When ZrSn3Se8 (space group P2/m) is calculated with rVV10, the average bond length from Se to its 3 closest atoms is 2.778 angstrom.